lead cadmium tin sulfide (PbCd₂SnS₄) (space group No. 47) / mBEEF / volume of the conventional unit cell (8 atoms): 185.0 Å³ / volume per atom: 23.12 Å³
thallium mercury telluride (Tl₂Hg₃Te₄) (space group No. 15) / r2SCAN+rVV10 / cell volume: 1159 Å³ / number of atoms in the cell: 36 / volume per atom: 32.19 Å³
nickel manganese chloride (NiMn₂Cl₆) (space group No. 58) / r2SCAN+U / unit cell volume (18 atoms): 385.6 Å³
cuprostibite (dicopper antimonide) / PBE / volume of the conventional unit cell: 99.87 Å³ / number of formula units Z: 2 / volume per atom: 16.65 Å³
Zn₃Hg₂Te₃Se₂ (space group No. 8) / Stillinger-Weber (force field) / unit cell volume: 559.2 Å³ / number of formula units Z: 2 / volume per atom: 27.96 Å³
scandium sulfide (Sc₂S) (space group No. 129) / HSE06 / unit cell volume: 122.0 Å³ / number of formula units Z: 2
Pb₄SeTe₃ (space group No. 123) / PET-OMAD-S (machine-learned potential) / unit cell volume (8 atoms): 258.5 Å³ / volume per atom: 32.32 Å³
lanthanum copper oxide (LaCu₃₁O₄₈) (space group No. 146) / r2SCAN+U / volume of the unit cell (hexagonal axes, 240 atoms): 2309 Å³ / volume per atom: 9.620 Å³
Na₅C₃N₅ (space group No. 107) / r2SCAN / unit cell volume (26 atoms): 342.2 Å³
Be₂TeSe (space group No. 33) / HSE06+D3 / unit cell volume: 299.2 Å³ / number of formula units Z: 4
SnPbTa₆Zr₃C₇ (space group No. 164) / r2SCAN / cell volume V (36 atoms): 509.8 Å³
SnGe₂O₆ (space group No. 162) / r2SCAN+D3(BJ) / cell volume (Z = 1): 90.35 Å³ / volume per atom: 10.04 Å³
lithium cobalt palladium fluoride (LiCoPdF₆) (space group No. 12) / r2SCAN / volume of the unit cell: 412.2 Å³ / number of formula units Z: 4
intermetallic TiTaNiAl₅ (space group No. 123) / HSE06 (remark: doubtful) / volume of the unit cell: 122.1 Å³ / number of formula units Z: 1
intermetallic V₃W (space group No. 71) / PBEsol / unit-cell volume: 109.1 Å³ / number of atoms in the cell: 8
barium iron zirconium oxide (BaFe₂ZrO₆) (space group No. 146) / PBEsol / unit cell volume (hexagonal axes): 360.3 Å³ / number of atoms in the cell: 30 / volume per atom: 12.01 Å³
Zr2CuAs4 (space group P-4m2) / LDA / cell volume: 125.2 Å³ / number of formula units Z: 1
SnSr₂GeTe₅ (space group No. 36) / r2SCAN+rVV10 / unit cell volume: 1194 Å³ / number of atoms in the cell: 36 / volume per atom: 33.17 Å³
Ti2CuB2 (space group P4/mbm) / PBEsol / conventional cell volume: 105.1 Å³ / number of formula units Z: 2 / volume per atom: 10.51 Å³
intermetallic PdNiGaAl (space group No. 99) / PBEsol / cell volume V: 51.94 Å³ / number of atoms in the cell: 4
lithium zirconium ruthenium antimonide (LiZrRuSb) (space group No. 216) / PBE / cell volume (16 atoms): 268.2 Å³
zirconium beryllium carbide (ZrBe₂C₂) (space group No. 164) / r2SCAN / unit cell volume (Z = 1): 47.10 Å³
intermetallic PtNi₂ (space group No. 139) / PBEsol / unit cell volume: 72.53 Å³ / number of atoms in the cell: 6
InGa5As5Sb (space group P3m1) / GFN1-xTB (tight binding) / unit-cell volume (Z = 1): 300.1 Å³ / volume per atom: 25.01 Å³
Ag2GeS2Te (space group Cmc21) / HSE06 / volume of the conventional unit cell (24 atoms): 611.3 Å³
barium cerium tin oxide (Ba₂CeSnO₆) (space group No. 225) / r2SCAN / unit cell volume: 629.6 Å³ / number of formula units Z: 4
titanium copper silver sulfide (Ti₃Cu₂AgS₈) (space group No. 166) / PET-MAD-S 1.6 (machine-learned potential) / unit cell volume (hexagonal axes, Z = 3): 770.0 Å³
BaSI (space group No. 12) / PBEsol / unit cell volume (12 atoms): 418.7 Å³ / volume per atom: 34.89 Å³
intermetallic ScZrRu₂ (space group No. 123) / LDA / unit cell volume: 63.94 Å³ / number of atoms in the cell: 4
dimorphite (tetraarsenic trisulfide) / revPBE+D3 / volume of the unit cell: 642.0 Å³ / number of formula units Z: 4
intermetallic MnZn₃ (space group No. 194) / PBEsol / volume of the unit cell (8 atoms): 106.0 Å³
intermetallic TiMo₃ (space group No. 65) / r2SCAN / cell volume (Z = 2): 125.8 Å³